First-principles data

We ran r2SCAN + spin-orbit coupling on AgAlP2Se6 (space group C2) and found that its σ/τ at zero doping and T = 900 K is 0.00054 ×10¹⁸ per Ω m s.
We ran r2SCAN+rVV10 on the monoclinic ZrTe3 (10-1)/cubic ZnAl2O4 (110) interface, fit 4 (remark: this method failed a lab check: work of separation) and found that its interface separation energy is 0.687 J m⁻².
We ran r2SCAN+rVV10 on the tetragonal Zr3GeO8 (101)/orthorhombic BiTaO4 (010) interface and found that its interface separation energy is 1.26 J m⁻², its minimum atom–atom distance between film and substrate is 2.07 Å and its interfacial dipole is 0.787 eV.
When triclinic Bi2 O21 S6 (space group No. 2) is calculated with r²SCAN, the elastic stiffness constant C24 is -5.0 GPa, the elastic stiffness constant C25 is -5.3 GPa, the elastic stiffness constant C26 is 3.8 GPa, the elastic stiffness constant C34 is -3.2 GPa, the elastic stiffness constant C35 is -5.6 GPa and the elastic stiffness constant C36 is -5.0 GPa.
We ran r²SCAN on monoclinic Na1 O4 P1 Zn1 (space group No. 14) and found that its electron Fröhlich coupling constant is 2.66, its electron polaron binding energy is 155 meV, its electron polaron mass is 0.85 m_e and its average ħω_LO is 56 meV.
We ran HSE on Ca3YAs3 (space group P213) and found that its calculated bandgap is 1.65 eV.
We ran r2SCAN with hybrid band edges on amorphous Ca0.6Si0.4O1.2N0.13 on 4H-SiC (remark: a learned potential made the glass) and found that its valence band offset (VBO, barrier for holes) is 2.398 eV.
We ran r2SCAN+U+rVV10 on tetragonal rubidium thallium vanadium chloride RbTlVCl4 (space group No. 107) and found that its occupied V 3d band centre relative to the VBM is -0.97 eV, its number of electrons in occupied 3p states per Cl atom is 5.6 and its occupied Cl 3p band centre relative to the VBM is -3.31 eV.
We ran r²SCAN on orthorhombic scandium nickel silicide Sc2NiSi3 (space group No. 69) and found that its ε_2^inter(3 eV) is 14 and its ε_2^inter(5 eV) is 11.
We ran DFT-LDA on SrMnRuP2 (space group I-4m2) (remark: not the ground state) and found that its calculated bandgap is 0.00 eV.
When CaAl2Se4 (space group Cccm) is calculated with r2SCAN+rVV10, the one-dimensional r.m.s. amplitude of vibration of calcium atoms at 0 K is 0.061 Å, the one-dimensional r.m.s. amplitude of vibration of aluminum atoms at 0 K is 0.052 Å and the one-dimensional r.m.s. amplitude of vibration of selenium atoms at 0 K is 0.044 Å.
When ZnBi2O6 (space group P-31m) is calculated with sX-LDA, the calculated minimum vertical band gap is 1.424 eV. In experiments on ZnBi2O6 (P42/mnm), the optical gap is 1.53 eV (diffuse reflectance).
We ran r2SCAN shifted to the HSE06 gap on trigonal thallium copper technetium fluoride TlCuTcF6 (space group No. 149) and found that its static refractive index n(0) is 1.81, its ε_∞ is 3.27, its double refraction at long wavelengths is 0.241, its birefringence value (Δn) at λ = 589 nm is 0.520, its direct-transition absorption onset at α = 1 × 10⁴ cm⁻¹ is 1.85 eV and its calculated absorption onset energy minus bandgap is 0.00 eV.
When the cubic MgCu2 (100)/cubic CaO (100) interface is calculated with r2SCAN+rVV10 (remark: this method failed a lab check: work of separation), the interface separation energy is 1.22 J m⁻².
When triclinic C14H17N3S (space group No. 2) is calculated with r2SCAN+rVV10 shifted to the HSE06 gap, the real part of the refractive index at 589 nm with the electric field 29° off the a axis is 1.61, the refractive index at 589 nm at 48° to the c axis is 2.00 and the refractive index at 589 nm at 59° to the c axis is 3.48.
We ran r²SCAN on a Co atom occupying a Si lattice site (site 1 of 2) in beta-FeSi2 (1 in every 16 substituted) and found that its unit-cell edge length a is 9.796 Å, its b is 7.737 Å, its unit-cell edge length c is 7.804 Å, its average distance from the dopant site to its 9 nearest neighbors is 2.425 Å and its relative change in volume per atom is 0.857 %.
We ran DFT-LDA on a neutral S vacancy defect (site 3 of 5) in trigonal hafnium zirconium niobium sulfide Hf2Zr2NbS10 (space group No. 164) (45-atom supercell, referenced to the pure elements) (remark: doubtful: it includes the strain energy of another functional's geometry) and found that its defect formation enthalpy ΔH_f is 4.18 eV.
We ran PET-OMAD-S (machine-learned potential) on NbZr2CN2 (space group Imm2) (remark: without LO-TO splitting) and found that its maximum zone-center phonon frequency (no LO-TO splitting) is 606 cm^-1.
We ran DFT-LDA on rhombohedral ordered Ga0.5Al0.5P0.75Sb0.25 (space group No. 160) and found that its minimum optical phonon frequency ω_min at the Γ point (imaginary modes negative) is 48.31 cm^-1.
We ran r²SCAN on hexagonal Zr2Ta3Fe intermetallic (space group No. 194) and found that its net magnetic moment μ is 0.03 Bohr magnetons per atom.
We ran r2SCAN+rVV10 with HSE06 band edges on tetragonal ZrO2 (001) on orthorhombic Rb2PtS2 (001) and found that its valence band discontinuity ΔE_v (positive if higher in ZrO2) is -4.95 eV and its conduction band discontinuity ΔE_c (positive if higher in ZrO2) is -1.67 eV.
We ran r²SCAN on Ti4WRu5 (space group P4/mmm) (remark: metallic, and in good metals electrons carry most of the heat) and found that its Pugh's ratio B/G is 2.12, its compressional wave velocity is 6.32 km s⁻¹, its transverse acoustic velocity is 3.40 km s⁻¹, its average acoustic velocity is 3.80 km s⁻¹, its T_D is 464 K and its minimum lattice thermal conductivity is 1.2 W m⁻¹ K⁻¹.
When an orthorhombic Cd1 N2 Si1(010) slab (space group No. 33) (6.7 Å slab) is calculated with HSE, the ⟨d_NN⟩ is 1.809 Å, the film thickness t from the outermost nuclear positions is 5.709 Å and the separation of the closest pair of atoms is 1.650 Å.
When TiMnRuGe (space group I-4m2) is calculated with r²SCAN, the mean Bader basin volume V_Bader of Ti is 9.7 Å³, the mean Bader basin volume V_Bader of Mn is 12.0 Å³, the mean Bader basin volume V_Bader of Ru is 18.5 Å³ and the mean Bader basin volume V_Bader of Ge is 15.9 Å³.